First-principles data

Formula & Symmetry & Theory & Mixing enthalpy with respect to P63/mmc NaSe and P63/mmc NaS [meV atom⁻¹] \\
\hline
ordered NaSe₀.₂₅S₀.₇₅ & P3m1 & SOGGA11-X & 7.768 \\